Simulation summary

1. Ti<sub>2</sub>CrN [P6<sub>3</sub>/mmc]: AM05 density of electronic states g(E) within roughly 0.2 eV on either side of the Fermi level 0.828 states/eV per atom, spin polarization near E<sub>F</sub> 5.70 %, largest local magnetic moment (spin contribution) 2.281 μB